DFT results

With HSE06, we obtain for gallium incorporated on the zinc sublattice in wurtzite zinc(II) oxide (remark: shallow levels aren't counted) a sole stable charge state q of 1 e.
Calculations on Ba7Gd3Y3PtTe12 (space group R3) with r2SCAN yield an E_f of -1.79 eV per atom.
Calculations on cubic dimagnesium silicide ((111) in-plane biaxial strain of +1%) with PBEsol (remark: doubtful: the gap is so narrow that the bands may be crossed or inverted) yield a computed E_gap of 0.07 eV. In the lab, unstrained Mg2Si (cubic, Fm-3m) shows a band gap of 0.77 eV.
Calculations on cobalt gallate (space group #91) with r2SCAN+U shifted to the HSE06 gap yield an ordinary refractive index at 589 nm of 1.99 and a refractive index nc at 589 nm of 2.00. When CoGa2O4 (spinel, Fd-3m) is measured, the refractive index is 1.98 (single crystal, at 800 nm, ellipsometry) and the refractive index is 1.999 (single crystal, at 600 nm, ellipsometry).
With r2SCAN, we obtain for FeRh4Zn2Ge (space group P4/mmm) a site-projected magnetic moment of Fe of 3.47 μ_B and a site-projected magnetic moment of Rh of 0.33 μ_B.
Calculations on Cu4LaSi3 (space group #123) with r2SCAN yield a compression modulus of 117 GPa.
With LDA, we obtain for ordered CdSnS0.5Te1.5 (space group #99) a reflectance at 589 nm of 50.68 %, an index of refraction n for 193 nm light of 1.081 and an extinction coefficient at 193 nm of 1.793.
Calculations on NiSrZn (space group #12) with r2SCAN yield a reflectivity for light of wavelength 450 nm of 55 %, a reflectivity for light of wavelength 550 nm of 55 %, a reflectivity for light of wavelength 633 nm of 54 % and a reflectivity for light of wavelength 650 nm of 53 %.
Calculations on Cu4In2SnSb (space group Pm) with vdW-DF-cx (remark: doubtful: it includes the strain energy of another functional's geometry) yield an E_f of 0.03 eV per atom.
With r2SCAN+rVV10, we obtain for amorphous Zn63In26Sn11 oxide (remark: a learned potential made the glass) an ion-clamped dielectric constant of 4.48 and a static dielectric constant of 16.4.
Calculations on phosphorus incorporated on the sulfur sublattice in hafnium trisulphide (space group #63) (Wyckoff site 8g, x = 0.2, y = 0.91, z = 0.25) with HSE06 yield a charge-state transition level (3+/+) referenced to the VBM of 0.29 eV, a charge-state transition level (3+/+) under the CBM of 1.50 eV, a charge-state transition level (+/0) referenced to the VBM of 0.78 eV, a charge-state transition level (+/0) under the CBM of 1.01 eV, a charge-state transition level (0/-) referenced to the VBM of 1.17 eV and a charge-state transition level (0/-) under the CBM of 0.62 eV.
With r2SCAN+U+rVV10, we obtain for Br6CaKMn (space group #163) a ρλ along the worst axis of 247 ×10⁻¹⁶ Ω m² and a spin polarization of the current of 100 %.
With r2SCAN+U, we obtain for MnO4Rh (space group #14) an E_f of -1.43 eV per atom.
Calculations on glassy 43.1Ta2O5·29.3Bi2O3·27.6TiO2 with r2SCAN+rVV10 (remark: a learned potential made the glass; this method failed its lab check; its conductivities tend to be low) yield an Allen–Feldman thermal conductivity κAF at T = 100 K of 0.333 W m-1 K-1, an Allen–Feldman thermal conductivity κAF at T = 150 K of 0.454 W m-1 K-1, an Allen–Feldman thermal conductivity κAF at T = 200 K of 0.544 W m-1 K-1, an Allen–Feldman thermal conductivity κAF at T = 250 K of 0.609 W m-1 K-1, an Allen–Feldman thermal conductivity κAF at T = 400 K of 0.717 W m-1 K-1 and an Allen–Feldman thermal conductivity κAF at T = 500 K of 0.751 W m-1 K-1.
Calculations on Li2CeFeH8 (space group P2/m) with r2SCAN yield an interband imaginary permittivity ε″ at 0.5 eV of 2.5, an interband imaginary permittivity ε″ at 0.75 eV of 0.65, an interband imaginary permittivity ε″ at 1 eV of 0.50, an interband imaginary permittivity ε″ at 1.25 eV of 0.63, an interband imaginary permittivity ε″ at 1.5 eV of 0.53 and an interband imaginary permittivity ε″ at 2 eV of 2.0.
Calculations on conduction electrons in O3SnTi (space group #11) with HSE06 + spin-orbit coupling yield a thermopower S with 1e+18 carriers/cm³ at 600 K of -811 uV/K, a thermopower S with 1e+19 carriers/cm³ at 600 K of -613 uV/K, a thermopower S with 1e+20 carriers/cm³ at 600 K of -415 uV/K and a thermopower S with 1e+21 carriers/cm³ at 600 K of -223 uV/K.
With BEEF-vdW, we obtain for ordered SnS1.25Se0.5Te0.25 (space group #156) a mean density of states in a window of roughly ±0.4 eV centred on EF of 0.162 states/eV per atom.
Calculations on Mo3Ti (space group #71) with r2SCAN yield a Fermi velocity (RMS average) of 5.86 10⁵ m/s, an ωp (E ∥ a) of 6.66 eV, a plasma frequency along the b axis of 6.22 eV and a ħω_p,c of 5.15 eV.
Calculations on CuP2ScSe6 (space group #163) with MACE-MPA-0+D3(BJ) (machine-learned potential) yield an E_f of -0.52 eV per atom.
Calculations on Ca2HfO4 (space group #61) (temperature: 300 K) with r2SCAN yield a phonon frequency at which cumulative κ_lat reaches 50% of the total of 66 1/cm and a phonon frequency at which cumulative κ_lat reaches 90% of the total of 210 1/cm.
Calculations on As2GaKO7 (space group #2) with HSE06 yield a computed minimum direct band gap of 5.14 eV and a computed electronic band gap Eg with SOC included of 5.06 eV.
Calculations on Bi3Sc4Te (space group #65) with r2SCAN+rVV10 yield a root-mean-square displacement of Sc along one axis at 298 K of 0.104 Å, a root-mean-square displacement of Bi along one axis at 298 K of 0.090 Å and a root-mean-square displacement of Te along one axis at 298 K of 0.091 Å.
With r2SCAN, we obtain for Ge5SY8 (space group #82) a N(EF) of 0.54 per eV per atom.
With r2SCAN+rVV10, we obtain for ScTe8Y6 (space group #225) an EF-referenced center of mass of the occupied Te 5p partial DOS of -4.25 eV.
Calculations on O4PbTl2 (space group #227) with r2SCAN yield a principal EFG component Vzz at the Tl site of -12.9 ×10²¹ V/m², an EFG asymmetry (Tl) of 0.00, a principal EFG component Vzz at the Pb site of 0.00 ×10²¹ V/m², a principal EFG component Vzz at the O site of -0.87 ×10²¹ V/m², an EFG asymmetry (O) of 0.00 and a magnitude of the O quadrupole coupling constant of 0.540 MHz.
Calculations on C12H8O4Pb (space group #15) with r2SCAN+rVV10 yield a K/μ of 2.35, a longitudinal wave velocity of 3.59 km/s, a transverse elastic wave velocity vt of 1.87 km/s, an average speed of sound of 2.09 km/s, a Debye characteristic temperature of 286 K and a minimal lattice thermal conductivity (k_min) of 0.86 W m-1 K-1.
With r2SCAN with HSE06 band edges, we obtain for the CoP/β-Ga2O3(100) contact (remark: this method failed its lab check) a φBn of 0.43 eV and a φBp of 3.76 eV.
Calculations on Sc5Pt2Ga5 (space group C2/m) with r2SCAN yield a DOS at EF with SOC of 0.48 per eV per atom.
With r2SCAN+rVV10, we obtain for BiIn2Se4 (space group Imma) a compression modulus of 53 GPa.
Calculations on ilmenite-type ZnSnO3 (space group R-3) with rigid-ion Morse (force field) yield a wavenumber of the lowest-lying optical phonon at the Brillouin zone centre (negative if imaginary) of 128.9 1/cm.
Calculations on an yttrium self-interstitial in N3WY (space group #11) with r2SCAN with HSE06 band edges yield a charge-state transition level (3+/2+) referenced to the VBM of 1.75 eV, a charge-state transition level (3+/2+) under the CBM of 0.64 eV, a charge-state transition level (2+/+) referenced to the VBM of 2.07 eV, a charge-state transition level (2+/+) under the CBM of 0.31 eV, a charge-state transition level (+/0) referenced to the VBM of 2.08 eV and a charge-state transition level (+/0) under the CBM of 0.31 eV.
Calculations on nitrogen incorporated on the sulfur sublattice in GePdS2Se (space group #12) (Wyckoff site 4i, x = 0.13, y = 0, z = 0.96) with r2SCAN+rVV10 with HSE06 band edges yield a ZPL position for electron capture by a center of charge 0 of 1.25 eV, a dFC (electron capture, initial charge state 0) of 0.18 eV, an average phonon energy for electron capture in charge state 0 of 34 meV, a lower limit of the Huang-Rhys parameter for electron capture at q = 0 of 5.3, a classical barrier for nonradiative electron capture in the 0 charge state of 1.61 eV and a PL peak position for radiative electron capture by the 0 charge state of 1.07 eV.